1. Cd7S3Te4 (space group Imm2): r2SCAN formation energy -0.64 eV per atom